| crystal | space group | theory | remark | result |
|---|---|---|---|---|
| LaMnO3 | Pnma | PBE+U | - | unit cell volume (20 atoms) 256.2 Å³; volume per atom 12.81 Å³ |
| CaZnCdWO$_{6}$ | R3, no. 146 | PBEsol | - | unit cell volume (hexagonal axes) 375.5 Å³; number of formula units Z 3 |
| Y$_{2}$Zr$_{3}$Al$_{3}$ | Amm2, no. 38 | MACE-MPA-0 (machine-learned potential) | doubtful: it relaxed to a cell whose proportions differ from the given one's by over 8% | unit cell volume (16 atoms) 355.7 Å³; volume per atom 22.23 Å³ |
| PbCdTe$_{2}$ | R$\bar{3}$m, no. 166 | MACE-MPA-0 (machine-learned potential) | - | unit cell volume (hexagonal axes) 382.5 Å³; number of formula units Z 3; volume per atom 31.88 Å³ |
| SnGe$_{6}$Si | R3m, no. 160 | GFN1-xTB (tight binding) | - | unit cell volume (hexagonal axes) 600.3 Å³; number of formula units Z 3 |
| Ba$_{2}$Zn$_{3}$Ga | Fmmm, no. 69 | r2SCAN | - | unit cell volume (Z = 8) 1376 Å³ |
| NaCu$_{2}$PSe$_{4}$ | I$\bar{4}$2m, no. 121 | PET-MAD-S 1.6+D3(BJ) (machine-learned potential) | - | unit cell volume 349.6 Å³; number of atoms in the cell 16 |
| Co$_{4}$Pd$_{3}$Ni$_{3}$ | P3m1, no. 156 | EAM (force field) | - | unit cell volume (10 atoms) 124.0 Å³ |
| iridium trioxide | Cmcm, no. 63 | r²SCAN+rVV10 | - | unit cell volume 188.2 Å³; number of formula units Z 4; volume per atom 11.76 Å³ |
| CrSeI | Pmmn | rVV10 | - | unit cell volume (Z = 2) 166.7 Å³; volume per atom 27.79 Å³ |
| GeS2 | I-42d | LDA | doubtful: it relaxed to a cell whose proportions differ from the given one's by over 8% | unit cell volume 260.4 Å³; number of formula units Z 4 |
| Ca$_{4}$PCl$_{5}$ | C2/m, no. 12 | r2SCAN | - | unit cell volume (Z = 2) 550.0 Å³ |
| niobium | - | PBE | - | unit cell volume 36.24 Å³; number of atoms in the cell 2; volume per atom 18.12 Å³ |
| HgPbS$_{2}$ | P$\bar{4}$m2, no. 115 | PET-OMAD-S (machine-learned potential) | - | unit cell volume (4 atoms) 119.0 Å³ |
| D019 Ti$_{3}$Sn | - | PET-OMAD-S (machine-learned potential) | - | unit cell volume (8 atoms) 138.7 Å³ |
| RbLiMn$_{2}$I$_{8}$ | P$\bar{3}$, no. 147 | r²SCAN+U+rVV10 | - | unit cell volume (12 atoms) 451.9 Å³; volume per atom 37.66 Å³ |